Calculated properties

Compound & Space group & Functional & Result \\
\hline
Cd$_{4}$Si$_{3}$GeN$_{8}$ & P1 & DFT (r2SCAN) & unit cell volume (16 atoms) 195.4 Å³ \\
Cs2TiTe3 & Cmcm & r2SCAN+rVV10 & unit cell volume 999.1 Å³; number of formula units Z 4 \\